Simulation summary

Calculations on a neutral Zn interstitial in CdZnTe2 (P3m1) (36-atom cell) with vdW-DF3-opt2 yield a calculated gap between the highest occupied and lowest unoccupied levels of 0.018 eV.
Calculations on Mn substituting for Fe (site 1 of 2) in FeSi2 (Cmce) (1 in 8) with r2SCAN meta-GGA yield a calculated gap between the highest occupied and lowest unoccupied levels of 0.564 eV.
With r²SCAN+rVV10, we obtain for indium-site iron (Fe_In) in chalcopyrite copper indium telluride (1 in 8) a calculated gap between the highest occupied and lowest unoccupied levels of 0.081 eV.
With r2SCAN meta-GGA, we obtain for a neutral arsenic-site vacancy (V_As) (site 2 of 5) in In₄Ga₂PAs₅ (Pmm2) (24-atom cell) a calculated gap between the highest occupied and lowest unoccupied levels of 0.000 eV.